Simulation summary

HN2Ti8 (C2/m, #12)
functional: r2SCAN with the coupling to phonons
r2SCAN Sommerfeld coefficient: 23.49 mJ/(mol K²)

intermetallic TmZnGa (P63mc, #186)
functional: r2SCAN with the coupling to phonons
r2SCAN Sommerfeld coefficient: 0.88 mJ/(mol K²)